Task: estimate the r2SCAN meta-GGA result for VNiSi (P4/nmm).
Answer: volume 12.4 Å³ per atom

Q: What does DFT (PBEsol) give for the Al_Ge defect in Mg2Rh5B2Ge (P4/mbm) (1/4 substitution)?
A: The density of states within about 0.4 eV of the Fermi level is 0.236 states/eV per atom.

Task: estimate the HSE06 hybrid DFT result for TiNb2 (Cmcm).
Answer: volume 17.5 Å³ per atom

Q: What does DFT (PBEsol) give for the neutral V_Cs defect (8-fold site) in Cs3CuF6 (P-1) (30-atom cell, chemical potentials of the pure elements)?
A: The defect formation energy is 4.79 eV.

Q: What does r2SCAN meta-GGA give for Sr2Pd4AgIn3 (P-4m2)?
A: The resistivity times mean free path along worst axis is 23.3 ×10⁻¹⁶ Ω m².

Q: What does PET-MAD-S 1.6 (machine-learned potential) give for Cu2InAlS3Se (P1)?
A: The shear modulus (Hill average) is 26.73 GPa, the Young's modulus (Hill average) is 71.26 GPa, the Poisson's ratio (Hill average) is 0.333, the longitudinal speed of sound in a polycrystal is 4.873 km/s, the transverse speed of sound in a polycrystal is 2.439 km/s and the elastic Debye temperature is 297.6 K.

Q: What does r2SCAN meta-GGA give for Na2PbNpS4 (P2/m)?
A: The volume is 24.2 Å³ per atom.

Q: What does r2SCAN meta-GGA give for cubic ZrOS?
A: The theoretical band gap is 2.85 eV.

Task: estimate the r2SCAN with spin–orbit coupling result for electrons in the conduction band of rhombohedral double perovskite Ba2BiTaO6.
Answer: Seebeck coefficient at 600 K (doping 1e+18 per cm³) -623 μV/K, Seebeck coefficient at 600 K (doping 1e+19 per cm³) -426 μV/K, Seebeck coefficient at 600 K (doping 1e+20 per cm³) -238 μV/K and Seebeck coefficient at 600 K (doping 1e+21 per cm³) -95 μV/K

Q: What does r2SCAN+rVV10 give for monoclinic InGa3N4(010) [wurtzite (11-20)] with an orthorhombic YSi(111) overlayer?
A: The shortest distance across is 1.87 Å and the interface dipole is -0.48 eV.

Task: estimate the r2SCAN meta-GGA result for Y3Ga5TiO14 (P321).
Answer: gap slope with pressure 12.5 meV/GPa, theoretical gap slope with log volume -1.93 eV, theoretical least direct gap slope with log volume -1.93 eV and hydrostatic bulk modulus 155 GPa

Task: estimate the r2SCAN meta-GGA result for the (10-11) Nb4AlC3 MAX phase surface (outermost layer Al (out of NbAl), subsurface Nb (out of NbAl), Nb, C (out of NbC) and Nb).
Answer: work function 4.30 eV

Q: What does r2SCAN+rVV10 and r2SCAN give for Y2InCl7 (Pnma)?
A: The strongest infrared line is 232 cm-1, the strongest infrared line's intensity is 507 km/mol, the total infrared intensity is 2000 km/mol and the highest polar longitudinal frequency is 299 cm-1.

Q: What does r2SCAN meta-GGA give for Hf4IrBi2 (I4/mcm)?
A: The states at the Fermi level is 0.37 per eV per atom.

Q: What does MACE-MPA-0+D3(BJ) (machine-learned potential) give for InGa3Al4N2P6 (Cm)?
A: The volume is 18.6 Å³ per atom.

Q: What does r2SCAN+rVV10 give for 82.4HfO2·17.6Nb2O5 glass (remark: a learned potential made the glass)?
A: The density is 7.812 g/cm³, the Young's modulus is 132.029 GPa, the mean coordination of the cations is 6.396, the mean bond length is 2.076 Å and the formation energy is -3.436 eV/atom.

Task: estimate the r2SCAN meta-GGA result for ZnSe (P6_3mc).
Answer: electron density of states mass 0.13 m_e, effective density of conduction states at 300 K 1.2e+18 per cm³, distance to the next conduction band 0.35 eV, hole mass 1.1 m_e, hole density of states mass 1.7 m_e and effective density of valence states at 300 K 5.6e+19 per cm³
In experiments on ZnSe (phase not stated), the hole mass is 0.6 m_e (300 K, zincblende and wurtzite not distinguished).

Q: What does r2SCAN with spin–orbit coupling give for Y2SnSe4 (C2/m) (remark: The undoped crystal's own electrons and holes change the coefficient by 10 μV/K or more up to 10¹⁸ per cm³ at 900 K, and the second set's often at heavier doping and lower temperature too. Those values hang on the gap, and on giving electrons and holes the same relaxation time. r2SCAN usually makes a gap too narrow. HSE06 gives these bands a gap of 1.20 eV)?
A: The undoped Seebeck coefficient (best conducting, 600 K) is -67 μV/K, the undoped Seebeck coefficient (best conducting, 900 K) is -75 μV/K, the undoped Seebeck coefficient (second, 600 K) is -230 μV/K, the undoped Seebeck coefficient (second, 900 K) is -133 μV/K, the undoped Seebeck coefficient (third, 600 K) is -140 μV/K and the undoped Seebeck coefficient (third, 900 K) is -137 μV/K.

Q: What does r2SCAN meta-GGA give for ScTaCo2Sb2 (Pmn2_1)?
A: The energy above hull is 10 meV/atom, the cohesive energy is 5.01 eV/atom, the density is 9.15 g/cm³ and the formation energy with spin-orbit coupling is -0.581 eV/atom.

Task: estimate the r2SCAN+rVV10 result for a film of Ir(001) on SnO2(100) (remark: this method failed a lab check: a work of adhesion's change between two substrates).
Answer: work of separation 2.29 J/m², work of adhesion (at most twice the metal's surface energy) 2.29 J/m² and contact angle 111 degrees

Q: What does r2SCAN meta-GGA give for ZrZnIn2 (P4/mmm)?
A: The interband ε2 (0.5 eV) is 7.0, the interband ε2 (0.75 eV) is 12, the interband ε2 (1 eV) is 12, the interband ε2 (1.25 eV) is 13, the interband ε2 (1.5 eV) is 13 and the interband ε2 (2 eV) is 29.

Task: estimate the HSE06 with spin–orbit coupling result for hole transport in Ba3Ge6O9N4 (P3) (remark: The holes are so heavy that they may hop rather than move in bands, which the calculation assumes).
Answer: highest power factor over relaxation time (300 K) 5.8 ×10¹⁰ W/(m K² s), highest power factor over relaxation time (600 K) 4.6 ×10¹⁰ W/(m K² s) and highest power factor over relaxation time (900 K) 3.7 ×10¹⁰ W/(m K² s)

Q: What does r2SCAN+rVV10 give for the (210) ordered ZnSe0.2S0.8 surface (I-4)?
A: The surface semilocal ionisation energy is 6.25 eV and the surface semilocal electron affinity is 3.73 eV.

Task: estimate the r2SCAN meta-GGA result for MgHf2Al3 (P63/mmc) (remark: metallic, and in good metals electrons carry most of the heat).
Answer: bulk over shear modulus 1.38, longitudinal sound speed 5.55 km/s, transverse sound speed 3.37 km/s, mean sound speed 3.72 km/s, Debye temperature 423 K and minimum lattice thermal conductivity 1.0 W/(m K)